Simulation summary

crystal, symmetry, theory, unit cell volume (hexagonal axes) [Å³], number of formula units Z, volume per atom [Å³]
MoAsBr, R3m, PBE+D3(BJ), 177.7, 3, 19.75